[DFT (PBEsol)] Ba6RhSb2 in P31m, neutral carbon interstitial, 27-atom supercell: density of states within about 0.4 eV of the Fermi energy = 0.734 states/eV per atom
[DFT (LDA)] Nb4AlC3 in P63/mmc, Si substituting for C (site 1 of 2), 16.7% Si: density of states within about 0.4 eV of the Fermi energy = 0.472 states/eV per atom
[HSEsol] Ru6Ag6CuNi3 in Fmm2, applied [001]–[100] shear of +2.25%: density of states within about 0.4 eV of the Fermi energy = 0.597 states/eV per atom
[DFT (r2SCAN)] WRu3Al2 in P4/mmm: density of states within about 0.4 eV of the Fermi energy = 0.480 states/eV per atom
[DFT (r2SCAN)] 4H hexagonal metallic silver, gallium at a substitutional site (site 2 of 2), x_Ga = 2.78%: density of states within about 0.4 eV of the Fermi energy = 0.283 states/eV per atom
[hybrid DFT (HSE06)] Au9AgIn2 in P4/mmm, neutral vacancy on the gold sublattice (site 4 of 4), 24-atom supercell: density of states within about 0.4 eV of the Fermi energy = 0.263 states/eV per atom
[DFT (r2SCAN)] Ta6CrOsRu4 in Immm, at 6 GPa: density of states within about 0.4 eV of the Fermi energy = 0.805 states/eV per atom
[SOGGA] Sr3Sc2O7 in I4/mmm, biaxially strained by +1.5% in the (001) plane, cell otherwise fixed: density of states within about 0.4 eV of the Fermi energy = 0.910 states/eV per atom, elastic strain energy = 4.924 meV per atom, direction-averaged in-plane stress σip (positive for tension) = 3.832 GPa
[DFT (r2SCAN)] SnPb2Si in R3m: density of states within about 0.4 eV of the Fermi energy = 0.163 states/eV per atom, G_VRH = 19.98 GPa, modulus of elasticity (Hill average) = 51.30 GPa, elastic constant C11 = 68.40 GPa, elastic constant C12 = 24.95 GPa, elastic constant C13 = 24.09 GPa
[hybrid DFT (HSE06)] Zr3W3Al2C4 in P-3m1: density of states within about 0.4 eV of the Fermi energy = 0.298 states/eV per atom
[hybrid DFT (HSE06)] HfTi2NbN4 in P4mm, neutral vacancy on the titanium sublattice (site 1 of 2), 32-atom supercell: density of states within about 0.4 eV of the Fermi energy = 0.291 states/eV per atom
[DFT (r2SCAN)] Sr2Si2S5O in I4/mmm: density of states within about 0.4 eV of the Fermi energy = 0.333 states/eV per atom